First-principles data

Compound; Space group; Functional; Result
BaFeCoP2; No. 119; PBEsol+DMFT; electronic heat capacity coefficient γ 5.605 mJ/(mol K²)
CrRuTe3; No. 31; PET-OMat, harmonic, on a structure that the potential relaxed and DFT didn't; "ratio of the lowest phonon gap's upper edge to its lower (1 if there is no gap) by a learned potential 1; zero-point energy by a learned potential 26.1 meV per atom; vibrational entropy at 298 K by a learned potential 186.0 J/(mol K)"